DFT results

At the r²SCAN level, Ca2CuO2Br (R-3m) shows a formation energy from the elements of -2.36 eV/atom. According to OFR2, CuMg4Rh (I422, #97) (remark: doubtful: it includes the strain energy of another functional's geometry) has a formation energy from the elements of -0.25 eV/atom. According to r2SCAN+rVV10, AgF2MoO4P (P-1, #2) has a formation energy from the elements of -1.97 eV/atom. According to r²SCAN, Ga2O3 (I4/m) (no spin) has a formation energy from the elements of -2.02 eV/atom. In experiments on Ga2O3 (monoclinic, C2/m), the formation enthalpy is -1089.1 kJ/mol (298 K).